First-principles data

Formula; Symmetry; Theory; Result
monoclinic Co₃TeO₆; C2/c; r²SCAN+U; magnetic moment 0.00 μB/atom
monoclinic AlLi₃F₆ (111̄) surface; C2/m; r2SCAN; surface ionization energy 9.12 eV